Formula	Space group	Method	Remark	Result
rhombohedral lead silicide (Pb3Si2)	R-3m	LDA	-	unit cell volume (hexagonal axes, Z = 6) 883.4 Å³; volume per atom 29.45 Å³
monoclinic Al4S2Se3	C2/m	HSE12s	-	unit cell volume 349.4 Å³; number of atoms in the cell 18
Cs3In2I5	C2/m	HSE06	-	unit cell volume (Z = 2) 1054 Å³
Mn5Co24	I-43m	r2SCAN	-	unit cell volume 655.4 Å³; number of atoms in the cell 58
hexagonal Nb-In compound Nb5In	P-62m	PBEsol	-	unit cell volume (Z = 1) 109.9 Å³; volume per atom 18.31 Å³
anti-K2NiF4-type Ca4OP2	-	PBEsol	-	unit cell volume 296.5 Å³; number of formula units Z 2; volume per atom 21.18 Å³
orthorhombic potassium copper niobium sulfide (KCu2NbS4)	Ama2	r²SCANh	-	unit cell volume (32 atoms) 757.4 Å³; volume per atom 23.67 Å³
tetragonal Mg-Zr-Sc-Ru compound MgZr2ScRu2	I4mm	PBEsol	-	unit cell volume (Z = 4) 440.0 Å³
KLiTa2Se6	R3	MACE-MPA-0 (machine-learned potential)	-	unit cell volume (hexagonal axes) 762.6 Å³; number of atoms in the cell 30; volume per atom 25.42 Å³
cubic Ba-Rh-In compound BaRhIn	P2_13	r2SCAN	-	unit cell volume (12 atoms) 359.5 Å³
CuAs2O4	P42/mbc	r²SCAN+rVV10	-	unit cell volume 403.8 Å³; number of atoms in the cell 28
tetragonal lithium copper aluminum selenide (LiCuAl2Se4)	I-4	r²SCANh	-	unit cell volume 355.0 Å³; number of atoms in the cell 16
tetragonal V-Nb-Ru compound V2NbRu	P4/mmm	PET-OMAD-S (machine-learned potential)	-	unit cell volume 56.07 Å³; number of atoms in the cell 4
trigonal beryllium cadmium zinc telluride (BeCdZnTe3)	P3m1	PBE	-	unit cell volume 174.8 Å³; number of formula units Z 1
cubic Hf-Zn compound HfZn	Pm-3m	PBEsol	-	unit cell volume 34.54 Å³; number of formula units Z 1; volume per atom 17.27 Å³
C24H30N4NiO2	P-1	r²SCAN+rVV10	-	unit cell volume (61 atoms) 542.3 Å³
hexagonal Fe-Mo compound Fe2Mo	P6_3/mmc	SevenNet-l3i5 (machine-learned potential)	-	unit cell volume 146.4 Å³; number of atoms in the cell 12
tetragonal GeSi3TaW	P4mm	SevenNet-l3i5 (machine-learned potential)	-	unit cell volume 87.19 Å³; number of formula units Z 1; volume per atom 14.53 Å³
orthorhombic Cu2GaGdO7Sr2	Ima2	r²SCAN+U	-	unit cell volume 680.7 Å³; number of formula units Z 4
La4HF3Cl8	Imm2	r²SCAN+D3(BJ)	-	unit cell volume (Z = 2) 761.7 Å³
rhombohedral strontium calcium nickel silicide (SrCaNiSi)	R3m	r²SCAN+rVV10	-	unit cell volume (hexagonal axes, 12 atoms) 335.3 Å³; volume per atom 27.94 Å³
MgF2	P42/nmc	rev-vdW-DF2	-	unit cell volume (6 atoms) 65.10 Å³
monoclinic hafnium tin oxide (HfSnO4)	P2_1/c	PBEsol	-	unit cell volume (12 atoms) 148.3 Å³; volume per atom 12.36 Å³
orthorhombic Ge2SSe	Pmc2_1	HSEsol	-	unit cell volume 170.6 Å³; number of formula units Z 2
orthorhombic chromium molybdenum arsenide (CrMoAs2)	Pmc2_1	r²SCAN+rVV10	-	unit cell volume 119.6 Å³; number of formula units Z 2
NbIrSi	F-43m	PBEsol	-	unit cell volume (Z = 4) 204.5 Å³
tetragonal copper indium tin sulfide (CuInSnS4)	P4_122	r²SCAN+rVV10	-	unit cell volume (28 atoms) 572.6 Å³
monoclinic F6LiNaRbTl	P2_1	r2SCAN	-	unit cell volume 283.8 Å³; number of formula units Z 2
rhombohedral lead scandium niobium oxide (PbSc2NbO6)	R32	SevenNet-l3i5 (machine-learned potential)	-	unit cell volume (hexagonal axes) 400.1 Å³; number of atoms in the cell 30
monoclinic BrHgI3Ti2	Cm	r2SCAN	-	unit cell volume 467.4 Å³; number of formula units Z 2
rhombohedral AgInSeTe	R3m	TM	-	unit cell volume (hexagonal axes) 367.2 Å³; number of atoms in the cell 12
orthorhombic molybdenum selenide (MoSe3)	Pnma	LDA	doubtful: it relaxed to a cell whose proportions differ from the given one's by over 8%	unit cell volume 385.2 Å³; number of formula units Z 4; volume per atom 24.08 Å³